First-principles data

Calculations on Pnma BaI2(100) on P63mc MgTe(11-20) with r²SCAN+rVV10 with HSE06 band edges yield a valence offset (film less substrate) of -0.771 eV and a conduction offset (film less substrate) of 0.0131 eV.
With r²SCAN+rVV10 with HSE06 band edges, we obtain for a film of Ca2ZnN2(001) on Ca3BiN(100) a valence offset (film less substrate) of -0.834 eV and a conduction offset (film less substrate) of 0.0567 eV.
Calculations on a film of potassium hexachlorostannate (100) on Ba4As2O(001) with r²SCAN+rVV10 with HSE06 band edges yield a valence offset (film less substrate) of -3.89 eV and a conduction offset (film less substrate) of -1.33 eV.
With r²SCAN+rVV10 with HSE06 band edges, we obtain for a film of AlInAs2(100) [zincblende (110)] on Na4OI2(001) a valence offset (film less substrate) of 0.37 eV and a conduction offset (film less substrate) of -1.96 eV.
With r²SCAN+rVV10 with HSE06 band edges, we obtain for I-42d ZnGeP2(100) on F-43m ZnS(100), fit 2 a valence offset (film less substrate) of 1.56 eV and a conduction offset (film less substrate) of 0.0221 eV.
With r²SCAN+rVV10 with HSE06 band edges, we obtain for a film of BaCu4S3(010) on silicon(111) a valence offset (film less substrate) of 0.0979 eV and a conduction offset (film less substrate) of -0.151 eV.
Calculations on Fm-3m MgS(100) on Fm-3m LiF(100) with r²SCAN+rVV10 with HSE06 band edges yield a valence offset (film less substrate) of 4.99 eV and a conduction offset (film less substrate) of -3.02 eV.
With r²SCAN+rVV10 with HSE06 band edges, we obtain for Fm-3m MgSe(100) on Fd-3m Si(100), fit 2 a valence offset (film less substrate) of -1.82 eV and a conduction offset (film less substrate) of -0.398 eV.